{"compound": "orthorhombic Lu2Mo3O12", "space_group": "Pbcn, no. 60", "system": "K_i", "method": "r²SCAN", "remark": "may include the filling of a band", "binding energy of an extra potassium atom to the host lattice [eV]": 1.06, "insertion voltage for a single K atom [V]": 1.06}